According to DFT-r2SCAN, CaB4 (calcium boride) (P4/mbm) has an ε″ (interband, 0.5 eV) of 1.5, an ε″ (interband, 0.75 eV) of 6.1, an ε″ (interband, 1 eV) of 5.9, an ε″ (interband, 1.25 eV) of 6.1, an ε″ (interband, 1.5 eV) of 6.6 and an ε″ (interband, 2 eV) of 6.2.
According to DFT-r2SCAN, La4YIn5 (P4/mmm) has an ε″ (interband, 3 eV) of 9.2 and an ε″ (interband, 5 eV) of 5.3.
At the DFT-r2SCAN level, Zr3Co2Al5 (P4/mbm) shows a mean Bader effective charge QB of Zr of 1.17 e, a mean Bader effective charge QB of Co of -2.92 e and a mean Bader effective charge QB of Al of 0.47 e.
According to DFT-r2SCAN, Nb2NiSi2 (C2/m) has a C44 of 134 GPa, a C55 of 118 GPa, a C66 of 128 GPa, a C15 of 15.5 GPa, a C25 of -3.7 GPa and a C35 of -1.6 GPa.
According to DFT-r2SCAN, CaSnWO6 (P-31c) (at 600 K) has a lattice thermal conductivity along the a axis within a single 100 nm grain of 2.6 W/m-K, a b-axis lattice thermal conductivity of a single 100 nm grain of 2.6 W/m-K and an intragrain lattice thermal conductivity along c for a grain size of 100 nm of 1.4 W/m-K.
At the DFT-r2SCAN level, Nb2Rh5Pt5 intermetallic (C2/m) shows a NN Nb–Rh separation of 2.67 angstrom, a NN Rh–Pt separation of 2.69 angstrom, a NN Pt–Pt separation of 2.72 angstrom and a NN Rh–Rh separation of 2.73 angstrom.
According to DFT-r2SCAN, Zn2TiO4 (zinc titanium oxide) (Fd-3m) (for T = 300 K) has a phonon frequency below which 50% of the heat is carried for a grain size of 100 nm of 91 cm-1 and a phonon frequency below which 90% of the heat is carried for a grain size of 100 nm of 277 cm-1.
According to DFT-r2SCAN, Ba28In11 intermetallic (Imm2) has a mean Bader effective charge QB of Ba of 0.91 e and a mean Bader effective charge QB of In of -2.33 e.
According to r2SCAN+rVV10, C3H10N10O (P-1) has a hole effective mass along a direction 21° from [110] of 7.8 m₀ and a hole effective mass along a direction 20° from [1−10] of 13 m₀.
At the DFT-r2SCAN level, GeLa2N4Sr (Cmcm) shows a G of 49.5 GPa, an E of 129 GPa, a transverse contraction ratio of 0.30, a density of 5.96 g/cm³, a hydrostatic bulk modulus of 107 GPa and a universal anisotropy factor AU of 0.59.
At the r2SCAN-L level, BaLaNiO4 (barium lanthanum nickel oxide) (Cmcm) shows a density of states within about 0.4 eV of the Fermi energy of 0.167 states/eV per atom.
At the DFT-HSE06 level, C30H48O (P1) shows a calculated VBM–CBM gap of 5.06 eV.
At the DFT-r2SCAN level, SrInSn3 intermetallic (Pnma) shows a ΔHf of -0.26 eV/atom.
At the DFT-r2SCAN level, LaRh2Pt intermetallic (R-3m) shows a bare Drude plasma energy of 3.14 eV, a minimum unscreened ħω_p over polarizations of 2.98 eV, a position of the lowest plasmon resonance of 10.18 eV, a −Re(ε)/Im(ε) at a wavelength of 633 nm of 0.27, a total solar absorptance of an opaque surface of 36 % and a T_lum (film thickness 10 nm) of 18 %.
At the DFT-PBEsol level, KTlInF7 (potassium thallium indium fluoride) (Immm) (Imm2 ordered phase, 100% dissimilar pairs) shows an electron effective mass m* of 0.46 m₀.
According to r2SCAN+rVV10 with HSE06 band edges, Sb_Ge in GeK2Se3 (P-1) has an unpaired-spin count for q = +1 of 0.00, an unpaired-spin count for q = 0 of 1 and an unpaired-spin count for q = -1 of 0.00.